According to r2SCAN+rVV10, averaged at 300 K, Cu2TeBr6 [R-3, No. 148] has an avg. mh* of 4.08 m_e.
At the r2SCAN, averaged at 300 K level, BaPbO2 [C2/c] shows an avg. mh* of 1.07 m_e.